Fe2OF3 in Amm2, orthorhombic / r²SCAN+U / stabilisation energy of spiral magnetic order with respect to the lowest-energy collinear order 6.8 meV per magnetic atom / magnitude of the spin-spiral wave vector q 320 ° per nm / spin-spiral period 11 angstrom / deviation from collinearity of the nearest mutually rotated spins in the spin spiral 81 degrees